Calculations on L12 NbRu3 with r2SCAN yield a plasma frequency of 7.86 eV, a rms Fermi velocity of 5.77 ×10⁵ m/s and a resistivity times mean free path of 4.91 ×10⁻¹⁶ Ω m².
Calculations on LiVPt6 in P4/mmm, #123 with r2SCAN yield a plasma frequency of 4.38 eV, a rms Fermi velocity of 3.53 ×10⁵ m/s, a resistivity times mean free path of 9.86 ×10⁻¹⁶ Ω m², a lowest plasma frequency of 3.57 eV, a highest plasma frequency of 4.73 eV and a resistivity times mean free path along best axis of 8.51 ×10⁻¹⁶ Ω m².
With r2SCAN, we obtain for SrCu3Ge2 in C2/m, #12 a plasma frequency of 4.37 eV, a rms Fermi velocity of 5.60 ×10⁵ m/s, a resistivity times mean free path of 15.4 ×10⁻¹⁶ Ω m², a lowest plasma frequency of 2.95 eV, a highest plasma frequency of 6.01 eV and a resistivity times mean free path along best axis of 8.53 ×10⁻¹⁶ Ω m².
Calculations on D023 hafnium trialuminide with r2SCAN yield a plasma frequency of 4.66 eV, a rms Fermi velocity of 7.30 ×10⁵ m/s, a resistivity times mean free path of 17.8 ×10⁻¹⁶ Ω m², a lowest plasma frequency of 3.67 eV, a highest plasma frequency of 5.08 eV and a resistivity times mean free path along best axis of 15.0 ×10⁻¹⁶ Ω m².
With r2SCAN, we obtain for CoPtSn4 in P4/mmm, #123 a plasma frequency of 4.76 eV, a rms Fermi velocity of 8.08 ×10⁵ m/s, a resistivity times mean free path of 18.7 ×10⁻¹⁶ Ω m², a lowest plasma frequency of 4.16 eV, a highest plasma frequency of 5.04 eV and a resistivity times mean free path along best axis of 17.0 ×10⁻¹⁶ Ω m².
Calculations on La6PtBi2 in P-62m with r2SCAN+rVV10 yield a plasma frequency of 1.53 eV, a rms Fermi velocity of 2.16 ×10⁵ m/s, a resistivity times mean free path of 49.3 ×10⁻¹⁶ Ω m², a lowest plasma frequency of 1.32 eV, a highest plasma frequency of 1.88 eV and a resistivity times mean free path along best axis of 34.7 ×10⁻¹⁶ Ω m².
With r2SCAN, we obtain for Ni6Zn2CN in P4/mmm, #123 a plasma frequency of 3.20 eV, a rms Fermi velocity of 2.87 ×10⁵ m/s, a resistivity times mean free path of 15.1 ×10⁻¹⁶ Ω m², a lowest plasma frequency of 2.89 eV, a highest plasma frequency of 3.35 eV and a resistivity times mean free path along best axis of 13.5 ×10⁻¹⁶ Ω m².
Calculations on HfV3B4 in Pmm2 with r2SCAN yield a plasma frequency of 3.22 eV, a rms Fermi velocity of 3.68 ×10⁵ m/s, a resistivity times mean free path of 18.4 ×10⁻¹⁶ Ω m², a lowest plasma frequency of 2.44 eV, a highest plasma frequency of 3.90 eV and a resistivity times mean free path along best axis of 13.3 ×10⁻¹⁶ Ω m².
With r2SCAN, we obtain for YMg2Pt2 in Cmc2_1, #36 a plasma frequency of 3.76 eV, a rms Fermi velocity of 5.00 ×10⁵ m/s, a resistivity times mean free path of 18.3 ×10⁻¹⁶ Ω m², a lowest plasma frequency of 3.63 eV, a highest plasma frequency of 3.96 eV and a resistivity times mean free path along best axis of 16.6 ×10⁻¹⁶ Ω m².
With r2SCAN, we obtain for Mn2PdPt in I4/mmm, #139 a plasma frequency of 2.69 eV, a rms Fermi velocity of 6.41 ×10⁵ m/s, a resistivity times mean free path of 45.4 ×10⁻¹⁶ Ω m², a lowest plasma frequency of 2.55 eV, a highest plasma frequency of 2.76 eV and a resistivity times mean free path along best axis of 43.4 ×10⁻¹⁶ Ω m².
Calculations on ScCu6Ga6 in Immm, #71 with r2SCAN yield a plasma frequency of 5.35 eV, a rms Fermi velocity of 8.09 ×10⁵ m/s, a resistivity times mean free path of 14.5 ×10⁻¹⁶ Ω m², a lowest plasma frequency of 5.07 eV, a highest plasma frequency of 5.82 eV and a resistivity times mean free path along best axis of 11.8 ×10⁻¹⁶ Ω m².
Calculations on LaTiAsO in P4/nmm, #129 with r2SCAN yield a plasma frequency of 2.88 eV, a rms Fermi velocity of 3.42 ×10⁵ m/s, a resistivity times mean free path of 20.7 ×10⁻¹⁶ Ω m², a lowest plasma frequency of 0.36 eV, a highest plasma frequency of 3.52 eV and a resistivity times mean free path along best axis of 13.9 ×10⁻¹⁶ Ω m².
Calculations on La7Rh4Pt in Cm with r2SCAN yield a plasma frequency of 2.63 eV, a rms Fermi velocity of 3.36 ×10⁵ m/s, a resistivity times mean free path of 25.8 ×10⁻¹⁶ Ω m², a lowest plasma frequency of 2.46 eV, a highest plasma frequency of 2.87 eV and a resistivity times mean free path along best axis of 21.8 ×10⁻¹⁶ Ω m².
With r2SCAN, we obtain for La2RhP in Amm2, #38 a plasma frequency of 1.45 eV, a rms Fermi velocity of 3.39 ×10⁵ m/s, a resistivity times mean free path of 85.3 ×10⁻¹⁶ Ω m², a lowest plasma frequency of 0.73 eV, a highest plasma frequency of 1.75 eV and a resistivity times mean free path along best axis of 55.3 ×10⁻¹⁶ Ω m².
With r2SCAN, we obtain for MnNi4Sn in C2/m, #12 a plasma frequency of 3.01 eV, a rms Fermi velocity of 2.92 ×10⁵ m/s, a resistivity times mean free path of 17.4 ×10⁻¹⁶ Ω m², a lowest plasma frequency of 2.19 eV, a highest plasma frequency of 3.38 eV and a resistivity times mean free path along best axis of 14.2 ×10⁻¹⁶ Ω m².
Calculations on ordered SrIn0.5Al0.5 in P4/mmm, #123 with r2SCAN yield a plasma frequency of 5.25 eV, a rms Fermi velocity of 7.98 ×10⁵ m/s, a resistivity times mean free path of 15.1 ×10⁻¹⁶ Ω m², a lowest plasma frequency of 5.13 eV, a highest plasma frequency of 5.31 eV and a resistivity times mean free path along best axis of 14.3 ×10⁻¹⁶ Ω m².
Calculations on Hf4RuZn3 in P4/mmm, #123 with r2SCAN yield a plasma frequency of 2.22 eV, a rms Fermi velocity of 3.59 ×10⁵ m/s, a resistivity times mean free path of 37.4 ×10⁻¹⁶ Ω m², a lowest plasma frequency of 2.20 eV, a highest plasma frequency of 2.23 eV and a resistivity times mean free path along best axis of 36.0 ×10⁻¹⁶ Ω m².